Q: What does hybrid DFT (HSE06) give for holmium replacing barium (HoBa) in BaZn(BO3)F [P-6, hexagonal] (remark: 4f levels left out)?
A: The transition level above valence band (+1/-1) is 4.63 eV and the transition level below conduction band (+1/-1) is 0.84 eV.

Q: What does DFT (PBEsol) give for Na2MgZrSe4 [P2/m, monoclinic]?
A: The lowest optical phonon at the zone centre (negative if imaginary) is 48.49 cm⁻¹.

Q: What does r²SCAN+U+rVV10 give for HfTiI6 [C2/m]?
A: The electron mass (along c) is 0.47 m_e, the electron mass (along b) is 10 m_e and the electron mass (along a) is 13 m_e.

Task: estimate the DFT (r2SCAN) result for La2Pt6ZnB [R-3m, rhombohedral].
Answer: absorption of a small sphere in water (400 to 700 nm) 14 μm²/μm³ and absorption of a small sphere in water (700 to 1350 nm) 4.2 μm²/μm³

Q: What does r²SCAN+rVV10 give for C8H18Cl2Cu2S2 [P21/c, monoclinic]?
A: The quadrupole coupling size (S) is 27.8 MHz, the highest NQR line (S) is 15.1 MHz, the field gradient Vzz (Cl) is -6.10 ×10²¹ V/m², the field gradient's asymmetry (Cl) is 0.73, the quadrupole coupling size (Cl) is 12.0 MHz and the highest NQR line (Cl) is 6.53 MHz.

Q: What does r²SCAN+rVV10 give for Na6I5Br [C2/m, monoclinic]?
A: The nearest neighbours (Na–Br) is 3.04 Å and the nearest neighbours (Na–I) is 3.15 Å.

Task: estimate the DFT (r2SCAN) result for LaScPt2Zn [I-4m2, tetragonal].
Answer: elastic constant (C11) 130 GPa, elastic constant (C12) 95.4 GPa, elastic constant (C13) 90.9 GPa, elastic constant (C33) 168 GPa, elastic constant (C44) 8.9 GPa and elastic constant (C66) 35.1 GPa

Q: What does DFT (r2SCAN) give for Ag2SnSe2Te [Cmc21, orthorhombic] (remark: doubtful: the gap is so narrow that the bands may be inverted)?
A: The hole mass (harmonic mean over directions) is 0.362 m_e.

Task: estimate the DFT (r2SCAN) result for ordered La3In0.75Al0.25 [P4/mmm, tetragonal].
Answer: magnetisation 0.061 T and spin polarisation at Fermi level 14 %

Task: estimate the DFT (r2SCAN) result for Pd2AgAl3 [P4/mmm, tetragonal].
Answer: mean Bader charge (Pd) -1.92 e, mean Bader charge (Ag) -1.09 e and mean Bader charge (Al) 1.64 e

Task: estimate the Boltzmann equation in r²SCAN+U result for MnZrO3 [R-3, rhombohedral] (temperature: 300) (remark: without scattering by spins).
Answer: mean lattice thermal conductivity in r2SCAN+U at 300 K 6.50 W/(m K), lattice thermal conductivity in its worst direction at 300 K by the Boltzmann equation in r2SCAN+U 5.83 W/(m K) and ratio of the best direction's lattice thermal conductivity to the worst's at 300 K by the Boltzmann equation in r2SCAN+U 1.17

Task: estimate the DFT (r2SCAN) result for Zr2FeNi6 [C2/m] (remark: the magnetic order is undecided).
Answer: net magnetic moment 0.44 μB per atom

Q: What does hybrid DFT (HSE06) give for a fluorine vacancy (VF) in IrF3 [R-3c, rhombohedral]?
A: The transition level above valence band (0/-1) is 1.33 eV and the transition level below conduction band (0/-1) is 1.90 eV.

Task: estimate the DFT (r2SCAN) result for Zn2SiO5 [Imm2, orthorhombic].
Answer: hole mass (along b) 7.2 m_e, hole mass (along a) 8.2 m_e and hole mass (along c) 35 m_e

Task: estimate the r²SCAN+rVV10 shifted to the HSE06 gap result for PdSO3 [P21/m, monoclinic].
Answer: refractive index at 589 nm (at 41° from a) 1.86, refractive index at 589 nm (along b) 2.24 and refractive index at 589 nm (at 12° from c) 2.77

Task: estimate the HISS+SOC result for Zr2ZnGa5 [Cmmm].
Answer: density of states within about 0.2 eV of the Fermi level 0.329 states/eV per atom

Q: What does r²SCAN+rVV10 give for In20Ge10As6Se64 glass (remark: a learned potential made the glass; this method failed its lab check; its conductivities tend to be low)?
A: The Allen-Feldman thermal conductivity (100 K) is 0.154 W/(m K), the Allen-Feldman thermal conductivity (150 K) is 0.165 W/(m K), the Allen-Feldman thermal conductivity (200 K) is 0.169 W/(m K), the Allen-Feldman thermal conductivity (250 K) is 0.171 W/(m K), the Allen-Feldman thermal conductivity (400 K) is 0.174 W/(m K) and the Allen-Feldman thermal conductivity (500 K) is 0.175 W/(m K).

Task: estimate the DFT (r2SCAN) result for L12 Ni3Cu.
Answer: largest atomic moment 0.62 μB, magnetisation 0.47 T, size of the spin polarisation at Fermi level 62 % and lead of parallel spins over the best other order 52 meV per magnetic atom

Q: What does r²SCAN+rVV10 shifted to the HSE06 gap give for KSb2Se4 [P-1, triclinic]?
A: The refractive index at 589 nm (at 10° from a) is 3.54, the refractive index at 589 nm (at 36° from c) is 4.03 and the refractive index at 589 nm (at 33° from b) is 4.64.

Q: What does r²SCAN+rVV10 give for the ZrC(100)/Nd2O3(0001) interface?
A: The shortest distance across is 2.19 Å and the interface dipole is 0.267 eV.

Task: estimate the DFT (r2SCAN) result for Ta2AlB6 [P6/mmm].
Answer: formation energy -0.44 eV per atom

Q: What does r²SCAN+rVV10 give for C9H12N2O5 [P21, monoclinic]?
A: The energy above hull is 265 meV/atom, the cohesive energy is 4.70 eV/atom and the density is 1.57 g/cm³.

Q: What does DFT (r2SCAN) give for Sr2Ag3Al [Cm, monoclinic]?
A: The volume is 25.4 Å³ per atom.

Task: estimate the hybrid DFT (HSE06) result for LiAuS [Fddd].
Answer: calculated least direct gap 2.23 eV